Computed values

[r2SCAN+rVV10] FeMnSe2 (Pccm): unit-cell volume = 178.6 Å³, number of atoms in the cell = 8
[DFT-PBEsol] antifluorite SnMg2 (Fm-3m): unit-cell volume = 305.4 Å³, number of formula units Z = 4, volume per atom = 25.45 Å³
[DFT-PBEsol] W7Nb (P4/mmm): unit-cell volume = 127.1 Å³, number of atoms in the cell = 8
[PET-OMat-S (machine-learned potential)] MgSrO2 (I41/amd): unit-cell volume = 223.4 Å³, number of atoms in the cell = 16
[PET-OMAD-S (machine-learned potential)] A15 Cr3Pt (Pm-3n): unit-cell volume (8 atoms) = 98.25 Å³, volume per atom = 12.28 Å³
[DFT (LDA)] MnCs2S2 (Ibam): unit-cell volume (20 atoms) = 600.8 Å³
[r2SCAN+rVV10] Ag3Tl2KS3 (P4/nmm): unit-cell volume = 415.4 Å³, number of formula units Z = 2
[r2SCAN+rVV10] BiCa3N (P63/mmc): unit-cell volume (10 atoms) = 245.3 Å³
[SevenNet-0+D3(BJ) (machine-learned potential)] Sn3Ba4GeO12 (P1): unit-cell volume = 370.8 Å³, number of formula units Z = 1
[DFT-HSE06] Rh2TaZr (P4/mmm): unit-cell volume (4 atoms) = 67.39 Å³, volume per atom = 16.85 Å³
[DFT-r2SCAN] Sc2Ti2CBi2 (I4/mmm): unit-cell volume (Z = 2) = 278.2 Å³
[MACE-MPA-0 (machine-learned potential)] NiPdPt2Si4 (Pm): unit-cell volume (Z = 1) = 114.9 Å³